{"compound": "La5Zn", "space_group": "C2/m, No. 12", "method": "r²SCAN", "E above hull [meV per atom]": 24, "cohesive energy of the solid [eV atom⁻¹]": 3.63, "electronic density of states at the Fermi level N(EF) [per eV per atom]": 1.18, "unenhanced Sommerfeld coefficient γ [mJ/(mol K²)]": 16.74, "theoretical density [g/cm^3]": 6.11}
{"compound": "V11CrB8", "space_group": "P2/m, No. 10", "method": "r²SCAN", "E above hull [meV per atom]": 3, "cohesive energy of the solid [eV atom⁻¹]": 6.00, "electronic density of states at the Fermi level N(EF) [per eV per atom]": 0.24, "unenhanced Sommerfeld coefficient γ [mJ/(mol K²)]": 11.6, "theoretical density [g/cm^3]": 6.00}
{"compound": "LaIrCuSi2", "space_group": "I-4m2, No. 119", "method": "r²SCAN", "E above hull [meV per atom]": 91, "cohesive energy of the solid [eV atom⁻¹]": 5.64, "electronic density of states at the Fermi level N(EF) [per eV per atom]": 0.47, "unenhanced Sommerfeld coefficient γ [mJ/(mol K²)]": 5.55, "theoretical density [g/cm^3]": 8.59, "SOC-corrected formation energy [eV atom⁻¹]": -0.781}
{"compound": "MnAu4Zn7", "space_group": "P-1, No. 2", "method": "r²SCAN", "E above hull [meV per atom]": 41, "cohesive energy of the solid [eV atom⁻¹]": 2.44, "electronic density of states at the Fermi level N(EF) [per eV per atom]": 0.27, "unenhanced Sommerfeld coefficient γ [mJ/(mol K²)]": 7.6, "theoretical density [g/cm^3]": 11.76, "SOC-corrected formation energy [eV atom⁻¹]": -0.185}
{"compound": "Na2Pd6P", "space_group": "Fm-3m, No. 225", "method": "r²SCAN", "E above hull [meV per atom]": 0.0, "cohesive energy of the solid [eV atom⁻¹]": 3.75, "electronic density of states at the Fermi level N(EF) [per eV per atom]": 0.25, "unenhanced Sommerfeld coefficient γ [mJ/(mol K²)]": 5.40, "theoretical density [g/cm^3]": 8.06}
{"compound": "ThNbC2", "space_group": "Pnma", "method": "r²SCAN", "E above hull [meV per atom]": 0.0, "cohesive energy of the solid [eV atom⁻¹]": 7.45, "electronic density of states at the Fermi level N(EF) [per eV per atom]": 0.32, "unenhanced Sommerfeld coefficient γ [mJ/(mol K²)]": 3.00, "theoretical density [g/cm^3]": 9.61, "SOC-corrected formation energy [eV atom⁻¹]": -0.552}
{"compound": "La5FeAg2", "space_group": "Pbam, No. 55", "method": "r²SCAN", "E above hull [meV per atom]": 73, "cohesive energy of the solid [eV atom⁻¹]": 3.82, "electronic density of states at the Fermi level N(EF) [per eV per atom]": 0.82, "unenhanced Sommerfeld coefficient γ [mJ/(mol K²)]": 15.52, "theoretical density [g/cm^3]": 6.82}
{"compound": "LaB6", "space_group": "Pm-3m, No. 221", "method": "r²SCAN", "E above hull [meV per atom]": 0.0, "cohesive energy of the solid [eV atom⁻¹]": 6.50, "electronic density of states at the Fermi level N(EF) [per eV per atom]": 0.11, "unenhanced Sommerfeld coefficient γ [mJ/(mol K²)]": 1.89, "theoretical density [g/cm^3]": 4.72, "experiment": "cohesive energy 6.249 eV per atom (atomisation enthalpy at 298 K, laser-induced fluorescence), Sommerfeld coefficient 2.303 mJ/(mol K²) (single crystal, low-temperature specific heat), density 4.61 g/cm³ (cubic)"}
{"compound": "Th5AsS4", "space_group": "Immm, No. 71", "method": "r²SCAN", "E above hull [meV per atom]": 9, "cohesive energy of the solid [eV atom⁻¹]": 6.38, "electronic density of states at the Fermi level N(EF) [per eV per atom]": 0.62, "unenhanced Sommerfeld coefficient γ [mJ/(mol K²)]": 14.7, "theoretical density [g/cm^3]": 9.36, "SOC-corrected formation energy [eV atom⁻¹]": -1.932}
{"compound": "Ca2Rh4GeSb3", "space_group": "P-4m2", "method": "r²SCAN", "E above hull [meV per atom]": 57, "cohesive energy of the solid [eV atom⁻¹]": 4.49, "electronic density of states at the Fermi level N(EF) [per eV per atom]": 0.46, "unenhanced Sommerfeld coefficient γ [mJ/(mol K²)]": 10.9, "theoretical density [g/cm^3]": 7.60, "SOC-corrected formation energy [eV atom⁻¹]": -0.740}
{"compound": "BaMgGa", "space_group": "P-62m, No. 189", "method": "r²SCAN", "E above hull [meV per atom]": 74, "cohesive energy of the solid [eV atom⁻¹]": 2.49, "electronic density of states at the Fermi level N(EF) [per eV per atom]": 0.42, "unenhanced Sommerfeld coefficient γ [mJ/(mol K²)]": 2.97, "theoretical density [g/cm^3]": 4.21}
{"compound": "Cu2HgIn2S5", "space_group": "Cm, No. 8", "method": "r²SCAN", "E above hull [meV per atom]": 13, "cohesive energy of the solid [eV atom⁻¹]": 3.33, "electronic density of states at the Fermi level N(EF) [per eV per atom]": 0.005, "unenhanced Sommerfeld coefficient γ [mJ/(mol K²)]": 0.11, "theoretical density [g/cm^3]": 5.39, "SOC-corrected formation energy [eV atom⁻¹]": -0.550}
{"compound": "Zr2Mn3Ru", "space_group": "Cmcm, No. 63", "method": "r²SCAN", "E above hull [meV per atom]": 43, "cohesive energy of the solid [eV atom⁻¹]": 4.84, "electronic density of states at the Fermi level N(EF) [per eV per atom]": 0.92, "unenhanced Sommerfeld coefficient γ [mJ/(mol K²)]": 13.02, "theoretical density [g/cm^3]": 7.63}
{"compound": "Ca2Pt7CuP3", "space_group": "I-4m2", "method": "r²SCAN", "E above hull [meV per atom]": 7, "cohesive energy of the solid [eV atom⁻¹]": 5.31, "electronic density of states at the Fermi level N(EF) [per eV per atom]": 0.31, "unenhanced Sommerfeld coefficient γ [mJ/(mol K²)]": 9.4, "theoretical density [g/cm^3]": 12.35, "SOC-corrected formation energy [eV atom⁻¹]": -0.821}
{"compound": "Y2Pd5Zn2In", "space_group": "P4/mbm, No. 127", "method": "r²SCAN", "E above hull [meV per atom]": 49, "cohesive energy of the solid [eV atom⁻¹]": 4.16, "electronic density of states at the Fermi level N(EF) [per eV per atom]": 0.45, "unenhanced Sommerfeld coefficient γ [mJ/(mol K²)]": 10.7, "theoretical density [g/cm^3]": 8.95}
{"compound": "HfTaRu2", "space_group": "P4/mmm", "method": "r²SCAN", "E above hull [meV per atom]": 49, "cohesive energy of the solid [eV atom⁻¹]": 7.32, "electronic density of states at the Fermi level N(EF) [per eV per atom]": 0.67, "unenhanced Sommerfeld coefficient γ [mJ/(mol K²)]": 6.28, "theoretical density [g/cm^3]": 14.34, "SOC-corrected formation energy [eV atom⁻¹]": -0.608}
{"compound": "AgPtBr2F4", "space_group": "C2/m", "method": "r²SCAN", "E above hull [meV per atom]": 24, "cohesive energy of the solid [eV atom⁻¹]": 2.93, "electronic density of states at the Fermi level N(EF) [per eV per atom]": 0.37, "unenhanced Sommerfeld coefficient γ [mJ/(mol K²)]": 6.96, "theoretical density [g/cm^3]": 6.26, "SOC-corrected formation energy [eV atom⁻¹]": -1.100}
{"compound": "Hf3Fe2", "space_group": "P4/mmm", "method": "r²SCAN", "E above hull [meV per atom]": 76, "cohesive energy of the solid [eV atom⁻¹]": 5.76, "electronic density of states at the Fermi level N(EF) [per eV per atom]": 0.58, "unenhanced Sommerfeld coefficient γ [mJ/(mol K²)]": 6.90, "theoretical density [g/cm^3]": 12.77, "SOC-corrected formation energy [eV atom⁻¹]": -0.088}
{"compound": "Y2MgPt3Si4", "space_group": "P-4m2", "method": "r²SCAN", "E above hull [meV per atom]": 15, "cohesive energy of the solid [eV atom⁻¹]": 5.61, "electronic density of states at the Fermi level N(EF) [per eV per atom]": 0.27, "unenhanced Sommerfeld coefficient γ [mJ/(mol K²)]": 6.3, "theoretical density [g/cm^3]": 8.49, "SOC-corrected formation energy [eV atom⁻¹]": -1.034}
{"compound": "La3Ge3Br2", "space_group": "C2/m", "method": "r²SCAN+rVV10", "E above hull [meV per atom]": 0.0, "cohesive energy of the solid [eV atom⁻¹]": 4.91, "electronic density of states at the Fermi level N(EF) [per eV per atom]": 0.27, "unenhanced Sommerfeld coefficient γ [mJ/(mol K²)]": 5.04, "theoretical density [g/cm^3]": 6.05}
{"compound": "RhPdGa", "space_group": "I4mm, No. 107", "method": "r²SCAN", "E above hull [meV per atom]": 83, "cohesive energy of the solid [eV atom⁻¹]": 4.61, "electronic density of states at the Fermi level N(EF) [per eV per atom]": 0.50, "unenhanced Sommerfeld coefficient γ [mJ/(mol K²)]": 3.54, "theoretical density [g/cm^3]": 10.94}
{"compound": "Ni3Pt2Au", "space_group": "P4/mmm, No. 123", "method": "r²SCAN", "E above hull [meV per atom]": 52, "cohesive energy of the solid [eV atom⁻¹]": 4.83, "electronic density of states at the Fermi level N(EF) [per eV per atom]": 1.06, "unenhanced Sommerfeld coefficient γ [mJ/(mol K²)]": 15.00, "theoretical density [g/cm^3]": 15.74, "SOC-corrected formation energy [eV atom⁻¹]": -0.047}
{"compound": "Th11Ru12C18", "space_group": "I-43m, No. 217", "method": "r²SCAN", "E above hull [meV per atom]": 0.0, "cohesive energy of the solid [eV atom⁻¹]": 7.17, "electronic density of states at the Fermi level N(EF) [per eV per atom]": 0.34, "unenhanced Sommerfeld coefficient γ [mJ/(mol K²)]": 33.2, "theoretical density [g/cm^3]": 10.5, "SOC-corrected formation energy [eV atom⁻¹]": -0.386}
{"compound": "Co3Ni2Pt2", "space_group": "C2/m, No. 12", "method": "r²SCAN", "E above hull [meV per atom]": 36, "cohesive energy of the solid [eV atom⁻¹]": 5.06, "electronic density of states at the Fermi level N(EF) [per eV per atom]": 0.84, "unenhanced Sommerfeld coefficient γ [mJ/(mol K²)]": 13.93, "theoretical density [g/cm^3]": 13.33, "SOC-corrected formation energy [eV atom⁻¹]": -0.079}